First-principles data

In2Al5As6Sb [R3m]
functional: PET-MAD-S 1.6 (machine-learned potential)
cell volume V (hexagonal axes, 42 atoms): 1058 Å³
volume per atom: 25.19 Å³

GeS (germanium monosulfide) [P2<sub>1</sub>3]
functional: r2SCAN+rVV10
cell volume V (Z = 4): 179.3 Å³
volume per atom: 22.41 Å³

B<sub>4</sub>N<sub>3</sub>P [Cm]
functional: PET-OMat-S (machine-learned potential)
cell volume V: 117.8 Å³
number of atoms in the cell: 16
volume per atom: 7.364 Å³

Cu<sub>4</sub>AlInS<sub>6</sub> [Cm]
functional: hybrid DFT (HSE06)
cell volume V: 462.3 Å³
number of formula units Z: 2
volume per atom: 19.26 Å³

rock-salt LuTe [Fm-3m]
functional: PET-MAD-S 1.6 (machine-learned potential)
cell volume V: 217.1 Å³
number of atoms in the cell: 8

Pb2VO2(SeO3)2Cl [P21]
functional: optB86b-vdW
cell volume V (28 atoms): 439.6 Å³

ScTeCl [Pmmn]
functional: PET-MAD-S 1.6+D3(BJ) (machine-learned potential)
cell volume V (6 atoms): 171.8 Å³

Sc<sub>2</sub>Ru<sub>3</sub>Ni [R-3m]
functional: MACE-MPA-0 (machine-learned potential)
cell volume V (hexagonal axes, Z = 3): 286.2 Å³

Rh<sub>5</sub>Si<sub>3</sub> [Pbam]
functional: DFT (PBEsol)
cell volume V (Z = 2): 207.8 Å³

K<sub>2</sub>BeP<sub>2</sub> [Cmc2<sub>1</sub>]
functional: r2SCAN+rVV10
cell volume V (Z = 4): 452.4 Å³

BaCaIr<sub>2</sub>Ge<sub>6</sub> [Amm2]
functional: optPBE-vdW
cell volume V: 422.9 Å³
number of formula units Z: 2
volume per atom: 21.15 Å³

Mg2ScPd2 [C2/m]
functional: hybrid DFT (HSE06)
cell volume V (Z = 2): 177.1 Å³
volume per atom: 17.71 Å³

Hf4Zr6Ga3Sb3 [P-62m]
functional: DFT (PBEsol)
cell volume V: 327.4 Å³
number of atoms in the cell: 16

monoclinic lanthanum dititanate
functional: DFT (r2SCAN)
cell volume V: 560.0 Å³
number of atoms in the cell: 44

Ca<sub>2</sub>N (dicalcium nitride) [R-3m]
functional: rev-vdW-DF2
cell volume V (hexagonal axes): 214.7 Å³
number of atoms in the cell: 9

orthorhombic CdPb3SSeTe2 [Fmmm, #69]
functional: DFT (r2SCAN)
cell volume V: 2010 Å³
number of atoms in the cell: 64
volume per atom: 31.40 Å³

Mg8Au3Sn2 [Cmmm]
functional: DFT (r2SCAN)
cell volume V (Z = 2): 579.0 Å³

ScTi<sub>3</sub>V<sub>4</sub>Mo<sub>4</sub>B<sub>8</sub>C<sub>4</sub> [Amm2]
functional: DFT (PBEsol)
cell volume V (48 atoms): 479.0 Å³

Mn<sub>7</sub>CrCo [Fmm2]
functional: DFT (PBEsol)
cell volume V (Z = 4): 374.5 Å³

K<sub>2</sub>HgSnCl<sub>6</sub> [P4/mmm]
functional: MACE-MPA-0 (machine-learned potential)
cell volume V (Z = 1): 322.4 Å³
volume per atom: 32.24 Å³

NiNb<sub>2</sub>O<sub>6</sub> (nickel niobate) [P4<sub>2</sub>/mnm]
functional: MACE-MPA-0 (machine-learned potential)
cell volume V (18 atoms): 211.8 Å³

Mg<sub>2</sub>Ag<sub>2</sub>SbAs [P-4m2]
functional: DFT (PBEsol)
cell volume V: 127.3 Å³
number of formula units Z: 1

Cs<sub>2</sub>O<sub>2</sub> (cesium peroxide) [Immm]
functional: r2SCAN+rVV10
cell volume V: 203.4 Å³
number of atoms in the cell: 8

Li2HgSiSTe3 [Cm]
functional: hybrid DFT (HSE06)
cell volume V: 444.5 Å³
number of atoms in the cell: 16